Ni₂GeO₄ (Fd3̄m); r2SCAN+U; mean linear thermal expansion (1000 K) 8.1 ppm/K; mean linear thermal expansion (1300 K) 8.2 ppm/K
Pt₃NiSi₄ (P2₁/m); r²SCAN; mean linear thermal expansion (1000 K) 10.5 ppm/K
Nb₃Te (Pm3̄n); r²SCAN; mean linear thermal expansion (100 K) 5.5 ppm/K; mean linear thermal expansion (200 K) 7.8 ppm/K; mean linear thermal expansion (300 K) 8.3 ppm/K; mean linear thermal expansion (400 K) 8.6 ppm/K; mean linear thermal expansion (500 K) 8.7 ppm/K; mean linear thermal expansion (700 K) 8.8 ppm/K